crystal & symmetry & system & method & remark & result & expt. \\
\hline
BaEr2CuO5 & Pnma & - & r²SCAN+U & - & ΔH$_f$ -3.13 eV atom⁻¹ & - \\
rhombohedral BaSn$_4$Sb$_2$ & R-3m, no. 166 & 119Sn Mössbauer effect & r²SCAN+rVV10 & - & mean isomer shift δ with respect to CaSnO$_3$ or SnO$_2$ 2.93 mm/s & - \\
monoclinic GaInAl₂N₄ & C2/m & ε_[001] = +1.5%, uniaxial & HSE06 & - & computed band-gap energy 3.36 eV & - \\
monoclinic Ba$_2$CoN$_2$ & C2/m, no. 12 & - & r2SCAN & - & minimum Co–N interatomic distance 1.81 Å; minimum Ba–N interatomic distance 2.61 Å & - \\
tetragonal K$_2$Na & P4$_2$/mnm, no. 136 & - & r2SCAN & - & theoretical density 0.91 g cm⁻³; E$_{compound}$ − E$_{competing}$ phases 21 meV atom⁻¹; cohesion energy 0.91 eV atom⁻¹; D(E$_F$) 0.71 per eV per atom & - \\
orthorhombic CaPtZn & Pnma, no. 62 & - & r2SCAN & - & compression modulus 87 GPa & - \\
Cu2AsPO7 & Cm & - & r²SCAN and HSE06 & - & largest longitudinal component of the piezoelectric stress tensor in any direction 0.28 C/m2; maximum longitudinal piezoelectric strain coefficient 3.7 pC/N; maximum shear piezoelectric charge constant 10.0 pC/N; magnitude of the hydrostatic piezoelectric strain constant 5.2 pC/N; maximum longitudinal piezoelectric voltage coefficient g$_{33}$* 46.0 mV m/N; (k_t²)_max 1.0 % & - \\
TaRuBe & P-62m & 99Ru Mössbauer spectrum & r2SCAN & - & Ru IS vs. Ru metal 0.04 mm/s; e²qQ for Ru 0.63 mm/s; ruthenium electric field gradient (V$_{zz}$) 8.16 ×10²¹ V/m²; asymmetry parameter of the electric field gradient at Ru 0.67 & - \\
ZrTiO4 & R-3m & - & r2SCAN & - & ΔH$_f$ -3.39 eV atom⁻¹ & ZrTiO4 (Pbcn): formation enthalpy = -2024.1 kJ/mol (298 K) \\
tetragonal FeCo$_6$ & I4/mmm, no. 139 & - & r2SCAN & - & position of the reflectivity dip 610 nm; reflectance R(λ$_{dip}$) 45 % & - \\
tetragonal MgIn$_2$GeN$_4$ & I-4, no. 82 & - & AFQMC on cohesion (with the RPA's size correction) & - & AFQMC atomization energy per atom 4.164 eV atom⁻¹; proportion of the cohesion energy arising from correlation effects 52 % & - \\
NbSi2 & Cmcm & +1.2% biaxial strain in the (001) plane & MACE-MPA-0 (machine-learned potential) & without LO-TO splitting & top zone-centre optical mode 347 cm⁻¹ & - \\
LaBi(100) grown on ZrAl$_3$(001) & - & - & r²SCAN+rVV10 & - & interfacial work of separation 1.31 J/m2; closest atomic contact across the interface 2.72 Å; work function difference (LaBi minus ZrAl$_3$) -0.53 eV & - \\
monoclinic TlTaS$_4$ & C2/c, no. 15 & - & r²SCAN+rVV10 & - & m*$_{DOS}$ (electrons) 2.1 m0; effective density of states in the conduction band at room temperature 7.6e+19 per cm³; energy separation to the next conduction band 0.36 eV; m$_h$ 1.2 m0; m$_{dh}$* 2.8 m0; N$_V$ (300 K) 1.2e+20 per cm³ & - \\
triclinic SeF & P1, no. 1 & - & r²SCAN and r²SCAN+rVV10 & signs depend on the cell's orientation & electro-optic tensor element r$_{11}$ 2.57 pm/V; electro-optic tensor element r$_{12}$ 1.43 pm/V; electro-optic tensor element r$_{53}$ 1.40 pm/V; electro-optic tensor element r$_{22}$ -1.33 pm/V; electro-optic tensor element r$_{63}$ -1.26 pm/V; electro-optic tensor element r$_{42}$ -1.25 pm/V & - \\
C11H10O2 & P-1 & - & r²SCAN + SOC & - & SOC-induced valence-band spin splitting 0.00 meV; spin-splitting parameter α of the valence band 0.00 eV Å; conduction-band spin splitting 0.00 meV; SOC-induced spin-splitting parameter α (conduction band) 0.00 eV Å & - \\